DFT results

PBEsol, quasi-harmonic to first order gives Zr2PbSrS6 (Pmc2_1, No. 26) a PBEsol coefficient of linear thermal expansion (CLTE) at 300 K, averaged over the three axes of 12.8 ppm/K, an average linear thermal expansion coefficient from 300 to 1000 K calculated with PBEsol of 13.4 ppm/K and an average Grüneisen parameter at 300 K (PBEsol) of 1.72.
PBEsol, quasi-harmonic to first order gives Cu2P (Fm-3m, No. 225) a PBEsol coefficient of linear thermal expansion (CLTE) at 300 K, averaged over the three axes of 15.0 ppm/K, an average linear thermal expansion coefficient from 300 to 1000 K calculated with PBEsol of 16.0 ppm/K, an average Grüneisen parameter at 300 K (PBEsol) of 2.10 and a PBEsol temperature derivative of pressure at constant volume at 300 K of 6.12 MPa/K.
PBEsol, quasi-harmonic to first order predicts that rocksalt CaSe (Fm-3m, No. 225) has a PBEsol coefficient of linear thermal expansion (CLTE) at 300 K, averaged over the three axes of 14.7 ppm/K, an average linear thermal expansion coefficient from 300 to 1000 K calculated with PBEsol of 15.3 ppm/K, an average Grüneisen parameter at 300 K (PBEsol) of 1.45 and a PBEsol temperature derivative of pressure at constant volume at 300 K of 2.26 MPa/K.
PBEsol, quasi-harmonic to first order gives Ir2YP2 (P-3m1, No. 164) a PBEsol coefficient of linear thermal expansion (CLTE) at 300 K, averaged over the three axes of 7.4 ppm/K, an average linear thermal expansion coefficient from 300 to 1000 K calculated with PBEsol of 8.0 ppm/K, an average Grüneisen parameter at 300 K (PBEsol) of 1.63 and a PBEsol temperature derivative of pressure at constant volume at 300 K of 3.63 MPa/K.
PBEsol, quasi-harmonic to first order predicts that MgS (F-43m) has a PBEsol coefficient of linear thermal expansion (CLTE) at 300 K, averaged over the three axes of 4.9 ppm/K, an average linear thermal expansion coefficient from 300 to 1000 K calculated with PBEsol of 6.1 ppm/K, an average Grüneisen parameter at 300 K (PBEsol) of 0.52 and a PBEsol temperature derivative of pressure at constant volume at 300 K of 0.84 MPa/K. Experimentally, MgS (cubic, Fm-3m) has a linear thermal expansion coefficient of 14.6 10⁻⁶/K.
PBEsol, quasi-harmonic to first order gives elpasolite VKCs2F6 a PBEsol coefficient of linear thermal expansion (CLTE) at 300 K, averaged over the three axes of 31.2 ppm/K and an average Grüneisen parameter at 300 K (PBEsol) of 1.63.
PBEsol, quasi-harmonic to first order gives Mo2VC2 (Cmc2_1, No. 36) a PBEsol coefficient of linear thermal expansion (CLTE) at 300 K, averaged over the three axes of 5.0 ppm/K, an average linear thermal expansion coefficient from 300 to 1000 K calculated with PBEsol of 6.2 ppm/K, an average Grüneisen parameter at 300 K (PBEsol) of 1.51 and a PBEsol temperature derivative of pressure at constant volume at 300 K of 4.25 MPa/K.
PBEsol, quasi-harmonic to first order predicts that SrMgTl2 (Fm-3m) has a PBEsol coefficient of linear thermal expansion (CLTE) at 300 K, averaged over the three axes of 24.5 ppm/K, an average Grüneisen parameter at 300 K (PBEsol) of 1.73 and a PBEsol temperature derivative of pressure at constant volume at 300 K of 2.58 MPa/K.
PBEsol, quasi-harmonic to first order predicts that Nb2BaO6 (Pbam, No. 55) has a PBEsol coefficient of linear thermal expansion (CLTE) at 300 K, averaged over the three axes of 8.0 ppm/K, an average linear thermal expansion coefficient from 300 to 1000 K calculated with PBEsol of 9.0 ppm/K, an average Grüneisen parameter at 300 K (PBEsol) of 1.14 and a PBEsol temperature derivative of pressure at constant volume at 300 K of 2.68 MPa/K.
PBEsol, quasi-harmonic to first order gives ThNd2N3 (I4/mmm, No. 139) a PBEsol coefficient of linear thermal expansion (CLTE) at 300 K, averaged over the three axes of 7.4 ppm/K, an average linear thermal expansion coefficient from 300 to 1000 K calculated with PBEsol of 8.1 ppm/K, an average Grüneisen parameter at 300 K (PBEsol) of 1.63 and a PBEsol temperature derivative of pressure at constant volume at 300 K of 3.59 MPa/K.
PBEsol, quasi-harmonic to first order gives SmB2C2 (P4/mbm, No. 127) a PBEsol coefficient of linear thermal expansion (CLTE) at 300 K, averaged over the three axes of 5.8 ppm/K, an αa at 300 K (PBEsol) of 1.3 ppm/K, an αb (300 K, PBEsol) of 1.3 ppm/K and an axial thermal expansivity in the c direction at 300 K from DFT-PBEsol of 14.9 ppm/K.
PBEsol, quasi-harmonic to first order gives Ti5Si3C (P6_3/mcm, No. 193) a PBEsol coefficient of linear thermal expansion (CLTE) at 300 K, averaged over the three axes of 8.0 ppm/K, an average linear thermal expansion coefficient from 300 to 1000 K calculated with PBEsol of 9.1 ppm/K, an average Grüneisen parameter at 300 K (PBEsol) of 1.48 and a PBEsol temperature derivative of pressure at constant volume at 300 K of 3.83 MPa/K.
PBEsol, quasi-harmonic to first order predicts that WAlErO6 (P312, No. 149) has a PBEsol coefficient of linear thermal expansion (CLTE) at 300 K, averaged over the three axes of 4.8 ppm/K, an average linear thermal expansion coefficient from 300 to 1000 K calculated with PBEsol of 6.1 ppm/K, an average Grüneisen parameter at 300 K (PBEsol) of 0.89, an αa at 300 K (PBEsol) of 4.3 ppm/K, an αb (300 K, PBEsol) of 4.3 ppm/K and an axial thermal expansivity in the c direction at 300 K from DFT-PBEsol of 5.7 ppm/K.
PBEsol, quasi-harmonic to first order predicts that NiVP (P-62m, No. 189) has a PBEsol coefficient of linear thermal expansion (CLTE) at 300 K, averaged over the three axes of 8.6 ppm/K, an average linear thermal expansion coefficient from 300 to 1000 K calculated with PBEsol of 9.7 ppm/K, an average Grüneisen parameter at 300 K (PBEsol) of 1.81 and a PBEsol temperature derivative of pressure at constant volume at 300 K of 5.87 MPa/K.
PBEsol, quasi-harmonic to first order gives orthorhombic NiGe (Pnma, No. 62) a PBEsol coefficient of linear thermal expansion (CLTE) at 300 K, averaged over the three axes of 11.8 ppm/K, an average linear thermal expansion coefficient from 300 to 1000 K calculated with PBEsol of 12.6 ppm/K and an average Grüneisen parameter at 300 K (PBEsol) of 1.80.
PBEsol, quasi-harmonic to first order predicts that YLu4La3O12 (Pm, No. 6) has a PBEsol coefficient of linear thermal expansion (CLTE) at 300 K, averaged over the three axes of 8.2 ppm/K, an average linear thermal expansion coefficient from 300 to 1000 K calculated with PBEsol of 9.2 ppm/K, an average Grüneisen parameter at 300 K (PBEsol) of 1.50 and a PBEsol temperature derivative of pressure at constant volume at 300 K of 3.68 MPa/K.
PBEsol, quasi-harmonic to first order gives NbBeB (P-6m2) a PBEsol coefficient of linear thermal expansion (CLTE) at 300 K, averaged over the three axes of 5.3 ppm/K, an average linear thermal expansion coefficient from 300 to 1000 K calculated with PBEsol of 7.0 ppm/K, an average Grüneisen parameter at 300 K (PBEsol) of 1.38 and a PBEsol temperature derivative of pressure at constant volume at 300 K of 3.71 MPa/K.
PBEsol, quasi-harmonic to first order gives Ir15Zr2U3 (P4/mmm, No. 123) a PBEsol coefficient of linear thermal expansion (CLTE) at 300 K, averaged over the three axes of 6.5 ppm/K, an average linear thermal expansion coefficient from 300 to 1000 K calculated with PBEsol of 6.8 ppm/K and an average Grüneisen parameter at 300 K (PBEsol) of 2.26.
PBEsol, quasi-harmonic to first order gives RhMgB4 (Cmmm, No. 65) a PBEsol coefficient of linear thermal expansion (CLTE) at 300 K, averaged over the three axes of 7.4 ppm/K, an average linear thermal expansion coefficient from 300 to 1000 K calculated with PBEsol of 9.4 ppm/K, an average Grüneisen parameter at 300 K (PBEsol) of 1.52 and a PBEsol temperature derivative of pressure at constant volume at 300 K of 4.52 MPa/K.
PBEsol, quasi-harmonic to first order gives Nb2Zn7N8 (F-43m, No. 216) a PBEsol coefficient of linear thermal expansion (CLTE) at 300 K, averaged over the three axes of 6.1 ppm/K, an average linear thermal expansion coefficient from 300 to 1000 K calculated with PBEsol of 7.4 ppm/K, an average Grüneisen parameter at 300 K (PBEsol) of 1.14 and a PBEsol temperature derivative of pressure at constant volume at 300 K of 3.08 MPa/K.
PBEsol, quasi-harmonic to first order predicts that GaZrScN (P6_3mc, No. 186) has a PBEsol coefficient of linear thermal expansion (CLTE) at 300 K, averaged over the three axes of 7.7 ppm/K, an average linear thermal expansion coefficient from 300 to 1000 K calculated with PBEsol of 8.5 ppm/K and an average Grüneisen parameter at 300 K (PBEsol) of 1.33.
PBEsol, quasi-harmonic to first order gives SmPaN2 (R-3m) a PBEsol coefficient of linear thermal expansion (CLTE) at 300 K, averaged over the three axes of 6.1 ppm/K, an average linear thermal expansion coefficient from 300 to 1000 K calculated with PBEsol of 7.0 ppm/K, an average Grüneisen parameter at 300 K (PBEsol) of 1.44 and a PBEsol temperature derivative of pressure at constant volume at 300 K of 3.43 MPa/K.
PBEsol, quasi-harmonic to first order gives ZnHg2Pd5Mg2 (P4/mmm, No. 123) a PBEsol coefficient of linear thermal expansion (CLTE) at 300 K, averaged over the three axes of 14.8 ppm/K, an average linear thermal expansion coefficient from 300 to 1000 K calculated with PBEsol of 15.4 ppm/K, an average Grüneisen parameter at 300 K (PBEsol) of 2.24 and a PBEsol temperature derivative of pressure at constant volume at 300 K of 5.64 MPa/K.
PBEsol, quasi-harmonic to first order gives TlAg3Ca3P2 (P-62m, No. 189) a PBEsol coefficient of linear thermal expansion (CLTE) at 300 K, averaged over the three axes of 18.6 ppm/K and an average Grüneisen parameter at 300 K (PBEsol) of 1.96.
PBEsol, quasi-harmonic to first order gives Zr4Sb3 (I-43d, No. 220) a PBEsol coefficient of linear thermal expansion (CLTE) at 300 K, averaged over the three axes of 9.4 ppm/K, an average linear thermal expansion coefficient from 300 to 1000 K calculated with PBEsol of 9.8 ppm/K, an average Grüneisen parameter at 300 K (PBEsol) of 1.78 and a PBEsol temperature derivative of pressure at constant volume at 300 K of 3.22 MPa/K.
PBEsol, quasi-harmonic to first order gives BaSi (Cmcm, No. 63) a PBEsol coefficient of linear thermal expansion (CLTE) at 300 K, averaged over the three axes of 13.0 ppm/K, an average linear thermal expansion coefficient from 300 to 1000 K calculated with PBEsol of 13.6 ppm/K, an average Grüneisen parameter at 300 K (PBEsol) of 1.03 and a PBEsol temperature derivative of pressure at constant volume at 300 K of 1.35 MPa/K.